Computed values

Compound & Space group & Case & Method & Result \\
\hline
Pt8SrP2 & C2/m, No. 12 & - & r2SCAN & principal EFG component V_zz at the Sr site -4.36 ×10²¹ V/m²; strontium electric field gradient (EFG) asymmetry parameter 0.35; magnitude of e²qQ/h at the Sr site 32.2 MHz; highest pure quadrupole resonance frequency of strontium 5.31 MHz; principal EFG component V_zz at the P site 2.83 ×10²¹ V/m²; phosphorus electric field gradient (EFG) asymmetry parameter 0.76 \\
Pt3SnZrSe10 & P3m1, No. 156 & - & rVV10 & average volume per atom 23.7 Å³/atom \\
Cu2Sc6O & P2_1/c, No. 14 & Cu 2p core level, reference: copper, in space group 225 & r2SCAN & core-electron binding energy (CEBE) measured from the Fermi level 933.50 eV; chemical shift of the core level 0.80 eV; initial-state contribution to the binding energy shift 1.04 eV; core-hole screening contribution to the binding energy shift -0.24 eV \\
C4H4Li2O6 (lithium tartrate) & C2, No. 5 & - & r2SCAN+rVV10 & d_NN(H–O) 0.99 angstrom; d_NN(H–C) 1.09 angstrom; d_NN(C–O) 1.26 angstrom; d_NN(Li–O) 1.88 angstrom \\
AlBa3O4 & Pnma, No. 62 & at 300 K & r2SCAN & median heat-carrier MFP 26 nm; median group velocity of heat-carrying phonons 2.2 km s⁻¹; median lifetime of the phonons responsible for heat conduction 9.7 ps \\
Ho2ZnS2O14Te2 & P-1, No. 2 & - & r2SCAN & principal EFG component V_zz at the S site 1.68 ×10²¹ V/m²; sulfur electric field gradient (EFG) asymmetry parameter 0.69; magnitude of e²qQ/h at the S site 2.82 MHz; highest pure quadrupole resonance frequency of sulfur 1.52 MHz \\
C10H6N2O4S & P-1, No. 2 & - & r2SCAN+rVV10 & effective mass m_n* for electrons 12° away from the a axis 1.3 m0; electron effective mass at 8° from the b axis 5.0 m0; effective mass of electrons along the ab-plane normal 29 m0 \\
Pd5Rh & P4/mmm, No. 123 & - & r2SCAN & imaginary part of the interband dielectric function at 3 eV 10; imaginary part of the interband dielectric function at 5 eV 4.9 \\
Al4GaN2P3 & I-4m2, No. 119 & +1.6% biaxial strain in the (001) plane & PBEsol & average volume per atom 15.8 Å³/atom \\
Ba3Sb2S4Te2 & R-3m & - & r2SCAN+rVV10 & lowest q = 0 optical phonon frequency ν_opt (minus sign if imaginary) 19.14 cm^-1 \\
alpha-tetrafluoromethane & C2/c, No. 15 & +1.5% biaxial strain in the (001) plane, other dimensions held & r2SCAN+rVV10 & calculated min. direct gap 10.49 eV \\
GaPd2Hf2Sb & I-42d, No. 122 & at 300 K & r2SCAN & ω at 50% κ_ph accumulation (100 nm grains) 66 cm^-1; ω at 90% κ_ph accumulation (100 nm grains) 134 cm^-1 \\